Task: estimate the revPBE+D3 result for B2 YCu.
Answer: conventional cell volume 39.62 Å³ and number of formula units Z 1

Task: estimate the r2SCAN result for cubic double perovskite Sr₂ScTaO₆.
Answer: conventional cell volume 530.0 Å³ and number of atoms in the cell 40

Task: estimate the LDA result for hexagonal RuCuAl₆ (space group P-6m2, hexagonal).
Answer: conventional cell volume 118.2 Å³, number of formula units Z 1 and volume per atom 14.77 Å³

Q: What does PBE give for tetragonal Na₂ClF (space group P4/mmm, tetragonal)?
A: The conventional cell volume is 74.91 Å³ and the number of formula units Z is 1.

Task: estimate the PET-OMat-S+D3(BJ) (machine-learned potential) result for monoclinic WMoS₃Se (space group Cm, monoclinic).
Answer: conventional cell volume 218.0 Å³ and number of formula units Z 2

Task: estimate the r2SCAN+rVV10 result for tetragonal LiHg₂InS₄ (space group I-4, tetragonal).
Answer: conventional cell volume 381.8 Å³ and number of atoms in the cell 16

Task: estimate the PBEsol result for monoclinic KAgPbSe₂ (space group P2/c, monoclinic).
Answer: conventional cell volume 312.9 Å³ and number of atoms in the cell 10

Task: estimate the r2SCAN+rVV10 result for rhombohedral CuMgCrTe₃ (space group R3m, rhombohedral).
Answer: conventional cell volume (hexagonal axes) 438.3 Å³ and number of atoms in the cell 18

Q: What does PET-MAD-S 1.6 (machine-learned potential) give for cubic Ti₆PdIn (space group Pm-3, cubic)?
A: The conventional cell volume is 135.1 Å³ and the number of formula units Z is 1.

Task: estimate the r2SCAN result for hexagonal CrHf₃N₅ (space group P-6m2, hexagonal).
Answer: conventional cell volume (Z = 1) 117.2 Å³

Task: estimate the HSE06 result for SbAlO2S (space group P4mm).
Answer: conventional cell volume 72.88 Å³ and number of formula units Z 1

Q: What does PET-MAD-S 1.6 (machine-learned potential) give for monoclinic HfZr₂N₂ (space group P2/m, monoclinic)?
A: The conventional cell volume is 144.3 Å³ and the number of formula units Z is 2.

Task: estimate the AM05 result for RbNa2As (space group Fm-3m).
Answer: conventional cell volume (16 atoms) 428.4 Å³

Q: What does r2SCAN+rVV10 give for ReO2I2 (space group P4/mmm)?
A: The conventional cell volume (Z = 1) is 127.3 Å³.

Task: estimate the PBE result for monoclinic GaAlSb₂ (space group Cm, monoclinic).
Answer: conventional cell volume 191.2 Å³ and number of formula units Z 2

Q: What does r2SCAN give for orthorhombic TaNiAs (space group Pnma, orthorhombic)?
A: The conventional cell volume is 168.4 Å³ and the number of atoms in the cell is 12.